First-principles data

formula & symmetry & functional & result \\
\hline
TiZn4 & Imma & r2SCAN & cell volume V (20 atoms) 291.4 Å³ \\
orthorhombic BaW₂O₆ & Cmcm & HSEsol & cell volume V 491.4 Å³; number of formula units Z 4 \\
cubic Ta₃Sn & Pm-3m & r2SCAN & cell volume V (Z = 1) 74.72 Å³ \\
monoclinic CaAu₁₁Ge & C2/m & r2SCAN & cell volume V 494.8 Å³; number of formula units Z 2; volume per atom 19.03 Å³ \\
orthorhombic ordered In₀.₅Al₀.₅Bi & Amm2 & MACE-MPA-0 (machine-learned potential) & cell volume V (32 atoms) 1157 Å³ \\
tetragonal CoPtCu₂ & P4mm & PBE & cell volume V (Z = 1) 51.08 Å³; volume per atom 12.77 Å³ \\
tetragonal Ta₄Ir₅P₅ & I-4 & r2SCAN & cell volume V 501.1 Å³; number of formula units Z 2 \\
TiCuGa2 & P4/mmm & r2SCAN & cell volume V (4 atoms) 57.00 Å³ \\
monoclinic Ag₆AsPSe₈ & Pm & r2SCAN & cell volume V 396.9 Å³; number of formula units Z 1 \\
Zr4NiPt3Ge4 & Pm & PET-OMAD-S (machine-learned potential) & cell volume V 196.7 Å³; number of formula units Z 1 \\
tetragonal RuZn₃ & I4/mmm & r2SCAN & cell volume V 216.2 Å³; number of formula units Z 4 \\
orthorhombic Sr₃AlAs₃ & Cmce & r2SCAN & cell volume V 1614 Å³; number of atoms in the cell 56 \\
K2TeO3 & P-3 & r2SCAN+rVV10 & cell volume V 233.6 Å³; number of formula units Z 2 \\
In2TaCl6 & I4/mmm & r2SCAN+rVV10 & cell volume V 473.9 Å³; number of formula units Z 2 \\
hexagonal Mg₂Al & P6₃/mmc & r2SCAN & cell volume V 120.9 Å³; number of atoms in the cell 6 \\
rhombohedral ZnHfAs₂ & R-3m & HSE06 & cell volume V (hexagonal axes, 12 atoms) 237.7 Å³; volume per atom 19.81 Å³ \\